Calculated properties

At the HSE06 level, CuAl5Se8 (space group C2) shows a theoretical least direct gap of 2.27 eV and a theoretical band gap with spin-orbit coupling of 2.25 eV.

At the DD-RSH-CAM level, a niobium-on-lithium antisite defect in rhombohedral LN (space group R3c) shows a transition level above valence band (+4/+3) of 4.36 eV, a transition level below conduction band (+4/+3) of 1.85 eV, a transition level above valence band (+3/+2) of 4.63 eV and a transition level below conduction band (+3/+2) of 1.58 eV.

According to r2SCAN, Pt2AgZn2 (space group P4/mbm) has a field gradient Vzz (Ag) of 6.84 ×10²¹ V/m², a field gradient's asymmetry (Ag) of 0.00, a field gradient Vzz (Zn) of -5.43 ×10²¹ V/m², a field gradient's asymmetry (Zn) of 0.70, a quadrupole coupling size (Zn) of 16.0 MHz and a highest NQR line (Zn) of 4.45 MHz.

According to r2SCAN+rVV10, NiNTe (space group Immm) has a states at Fermi level with spin-orbit coupling of 0.73 per eV per atom.

According to r2SCAN, Ba3Te2O9 (space group R-3c) has a vibrational free energy (50 K) of 59 meV/atom, a vibrational free energy (100 K) of 56 meV/atom, a vibrational free energy (200 K) of 43 meV/atom, a vibrational free energy (298 K) of 21 meV/atom, a vibrational free energy (600 K) of -82 meV/atom and a vibrational free energy (1000 K) of -274 meV/atom.

According to r2SCAN, gadolinium orthoaluminate (GdAlO3) (space group R-3c) (T/K = 600) has a lattice thermal conductivity (a) of 3.2 W/(m K), a lattice thermal conductivity (b) of 3.2 W/(m K) and a lattice thermal conductivity (c) of 4.1 W/(m K).

At the HSE06 level, V(PO4)(OH) (space group P-1) shows a sizes of the largest moments within atomic spheres (V) of 0.81 μB.

According to r2SCAN+U, BaCoO2Br (space group Cmcm) has a mean Bader basin volume (Ba) of 25.7 Å³, a mean Bader basin volume (Co) of 12.3 Å³, a mean Bader basin volume (O) of 15.5 Å³ and a mean Bader basin volume (Br) of 41.1 Å³.